DFT results

Formula & Symmetry & Theory & Result \\
\hline
Na2TaNbO6 & R3 & DFT-PBE & unit-cell volume (hexagonal axes) 368.0 Å³; number of formula units Z 3 \\
RuRh$_2$In$_2$Ga & I4/mmm, No. 139 & HISS & unit-cell volume 364.1 Å³; number of atoms in the cell 24; volume per atom 15.17 Å³ \\